Calculated properties

BiInS (C2/m) by GW (G₀W₀@r2SCAN) -> computed band gap 1.12 eV
V2NiSi2 (Immm), lattice fixed to that of Nb2NiSi2 by HSE06 -> density of states within about 0.2 eV of the Fermi level 0.247 states/eV per atom
CsLuS2 (R-3m), evaluated at temperature T = 600 K by r2SCAN+rVV10 -> lattice thermal conductivity (a) 2.1 W/(m K), lattice thermal conductivity (b) 2.1 W/(m K), lattice thermal conductivity (c) 1.4 W/(m K)
La2WN3 (Immm) by r2SCAN -> nearest neighbours (W–N) 2.01 Å, nearest neighbours (La–N) 2.59 Å
Cs2RbHoF6 (P21/c) by r2SCAN shifted to the HSE06 gap (remark: 4f levels left out) -> onset of direct absorption at 1 per μm 8.62 eV, computed onset above band gap 0.10 eV, onset of direct absorption at 10 per μm 9.61 eV, direct absorption at 589 nm 0.00 per μm, efficiency of an ideal solar cell 0.5 μm thick by direct absorption 0.0 %
PdAgZn14 (P4/mmm) by r2SCAN -> mean Bader basin volume (Pd) 18.0 Å³, mean Bader basin volume (Ag) 17.5 Å³, mean Bader basin volume (Zn) 13.7 Å³
CaTiSb(PO4)3 (R3c) by r2SCAN shifted to the HSE06 gap -> refractive index at long wavelengths 1.79, electronic permittivity 3.21, refractive index at 589 nm 1.84, birefringence at long wavelengths 0.011, birefringence at 589 nm 0.010, Abbe number 25
Tl2Se3O7 (P-1) by r2SCAN -> nearest neighbours (Se–O) 1.64 Å, nearest neighbours (Tl–O) 2.56 Å
K3NaP2O7 (C2221) by r2SCAN -> field gradient Vzz (Na) 1.32 ×10²¹ V/m², field gradient's asymmetry (Na) 0.27, quadrupole coupling size (Na) 3.33 MHz, highest NQR line (Na) 1.69 MHz, field gradient Vzz (P) 6.72 ×10²¹ V/m², field gradient's asymmetry (P) 0.12
Sc2S3 (C2/m) by r2SCAN+rVV10 -> volume 21.0 Å³/atom
MoTe2O7 (P21/c) by r2SCAN -> field gradient Vzz (Mo) 12.1 ×10²¹ V/m², field gradient's asymmetry (Mo) 0.47, quadrupole coupling size (Mo) 6.41 MHz, highest NQR line (Mo) 1.85 MHz
α-Al2O3, complex formed by F at the O position and F at the O position by HSE06 -> metastable transition level above valence band (-1/-2) 7.68 eV, metastable transition level below conduction band (-1/-2) 0.43 eV